Computed values

C1 Ge3 Pb3 Sn1 [P3m1] / hybrid DFT (HSE06) / density of states within about 0.2 eV of the Fermi energy 0.120 states/eV per atom / Hill-averaged shear modulus GH 28.52 GPa / modulus of elasticity (Hill average) 72.46 GPa / elastic stiffness c11 87.86 GPa / elastic stiffness c12 37.33 GPa / elastic stiffness c13 25.46 GPa
ZrNiGe4 [P4/mmm] / DFT (LDA) / density of states within about 0.2 eV of the Fermi energy 0.454 states/eV per atom
ordered Ta0.5Nb0.5Mo4 [Cmmm] / DFT (PBEsol) / density of states within about 0.2 eV of the Fermi energy 0.490 states/eV per atom
NbWMo2C2 (niobium tungsten molybdenum carbide) [P21], (0 0 1) face, thickness t = 18.2 Å / DFT (r2SCAN) / density of states within about 0.2 eV of the Fermi energy 0.578 states/eV per atom
ordered Hf0.5Ti0.5N [I41/amd] / AM05 / density of states within about 0.2 eV of the Fermi energy 0.383 states/eV per atom
CoTe (cobalt telluride) [P4/nmm] / r2SCAN+rVV10 / density of states within about 0.2 eV of the Fermi energy 0.848 states/eV per atom / average Fermi velocity 3.330 10⁵ m/s
B1 C1 Zr2 [Cmcm] / DFT (PBEsol) / density of states within about 0.2 eV of the Fermi energy 0.366 states/eV per atom / Hill-averaged shear modulus GH 141.5 GPa / modulus of elasticity (Hill average) 345.0 GPa / Poisson's ratio (Hill) 0.219 / polycrystalline longitudinal sound velocity 7.800 km s⁻¹ / isotropic aggregate VS 4.677 km s⁻¹
B2 RuAl [Pm-3m], -4.5% uniaxial strain along [111] / DFT (PBEsol) / density of states within about 0.2 eV of the Fermi energy 0.744 states/eV per atom / average Fermi velocity 5.804 10⁵ m/s / Drude ħω_p (rms average over x, y and z) 8.010 eV / free-carrier plasma energy in the ab plane 7.946 eV / ħω_p,c 8.136 eV / ρ × λ (directional average) 5.514 10⁻¹⁶ Ω m²
Hf-Os-In compound Hf2OsIn [P4/mmm] / SG4 (remark: doubtful) / density of states within about 0.2 eV of the Fermi energy 0.651 states/eV per atom / average Fermi velocity 3.066 10⁵ m/s
rock-salt YP / hybrid DFT (HSE06) / density of states within about 0.2 eV of the Fermi energy 0.052 states/eV per atom
Pd-Al compound PdAl2 [Fm-3m], -1% isotropic strain within the (110) plane / HSE12s / density of states within about 0.2 eV of the Fermi energy 0.327 states/eV per atom / average Fermi velocity 12.40 10⁵ m/s / strain energy Es 2.245 meV per atom / mean biaxial stress (tension positive) -2.016 GPa
Hf-Rh-Au compound Hf2RhAu3 [P4mm], uniaxial strain ∥ [110]: +1% / DFT (r2SCAN) / density of states within about 0.2 eV of the Fermi energy 0.408 states/eV per atom / strain energy Es 1.342 meV per atom / stress along the uniaxial loading direction (positive for tension) 2.480 GPa
NpTe (neptunium telluride) [Pm-3m] / MS1 / density of states within about 0.2 eV of the Fermi energy 3.010 states/eV per atom / average Fermi velocity 0.934 10⁵ m/s / degree of spin polarisation around EF 95.69 % / largest atomic spin magnetic moment 4.411 μ_B
Mn-Co-Ir-Sn compound MnCoIrSn [Pmmm] / DFT (r2SCAN) (remark: doubtful: it relaxed to a cell whose proportions differ from the given one's by over 8%) / density of states within about 0.2 eV of the Fermi energy 0.366 states/eV per atom / average Fermi velocity 3.982 10⁵ m/s / degree of spin polarisation around EF 33.34 % / largest atomic spin magnetic moment 3.776 μ_B
B2 VRu / SCAN / density of states within about 0.2 eV of the Fermi energy 1.498 states/eV per atom / average Fermi velocity 3.278 10⁵ m/s
BaAl2SnO6 (barium aluminum tin oxide) [P4/mmm], at 4 gigapascals / DFT (LDA) / density of states within about 0.2 eV of the Fermi energy 0.211 states/eV per atom
V-Mo-Ru compound V4Mo3Ru2 [P-3m1] / M06-SX / density of states within about 0.2 eV of the Fermi energy 0.348 states/eV per atom
MnCo2Ge (manganese cobalt germanide) [Fm-3m] / TASK / density of states within about 0.2 eV of the Fermi energy 0.434 states/eV per atom / average Fermi velocity 4.637 10⁵ m/s / degree of spin polarisation around EF 8.55 % / largest atomic spin magnetic moment 3.526 μ_B; vs lab value: ordered moment = 3.61 μB (for Mn, spin moment, neutron scattering)
V-Fe-Co-Ga compound VFeCoGa [F-43m], +1.6% biaxial strain parallel to (001), zero out-of-plane strain / DFT (r2SCAN) (remark: doubtful) / density of states within about 0.2 eV of the Fermi energy 0.819 states/eV per atom / average Fermi velocity 2.080 10⁵ m/s / degree of spin polarisation around EF -7.28 % / largest atomic spin magnetic moment 1.717 μ_B / strain energy Es 5.616 meV per atom / mean biaxial stress (tension positive) 3.612 GPa
Nb-W compound NbW8 [I4/mmm], (1 0 0) face, thickness t = 19.0 Å / DFT (r2SCAN) / density of states within about 0.2 eV of the Fermi energy 0.571 states/eV per atom
KMn2H7 [Cmmm] / hybrid DFT (HSE06) / density of states within about 0.2 eV of the Fermi energy 0.055 states/eV per atom / degree of spin polarisation around EF 99.93 % / largest atomic spin magnetic moment 3.557 μ_B
LiAg3Ru2O6 (lithium silver ruthenium oxide) [C2/m], (0 1 0) face, thickness t = 8.9 Å / r2SCAN+rVV10 / density of states within about 0.2 eV of the Fermi energy 0.294 states/eV per atom / degree of spin polarisation around EF -39.81 % / largest atomic spin magnetic moment 1.044 μ_B
NbW2Pt2Al4 [C222], at 2 GPa / DFT (LDA) (remark: doubtful: the average over energy may be far from the value at the Fermi level itself, and can even change the other way) / density of states within about 0.2 eV of the Fermi energy 0.711 states/eV per atom
W-Ir-Co compound W2IrCo [I4/mmm], in the W2IrRh lattice / SCAN / density of states within about 0.2 eV of the Fermi energy 0.462 states/eV per atom / average Fermi velocity 6.149 10⁵ m/s / degree of spin polarisation around EF -13.06 % / largest atomic spin magnetic moment 1.100 μ_B